Crystal, Symmetry, Functional, per-atom electron population of the occupied Au(5d) states, Normalized first moment of the occupied Au 5d projected density of states about EF [eV], per-atom electron population of the occupied Ga(4s) states, Normalized first moment of the occupied Ga 4s projected density of states about EF [eV], per-atom electron population of the occupied Ga(4p) states, Normalized first moment of the occupied Ga 4p projected density of states about EF [eV]
Sn3GaAu4Sr2, P-4m2, r²SCAN, 9.7, -5.02, 1.5, -5.95, 2.4, -3.01